DFT results

With r2SCAN+D3(BJ)-ATM, we obtain for GeSiO4 in #113 a cell volume V of 101.8 Å³, a number of formula units Z of 2 and a volume per atom of 8.485 Å³.
With r2SCAN, we obtain for Ni12Ho2As7 in #174 a cell volume V (21 atoms) of 282.9 Å³.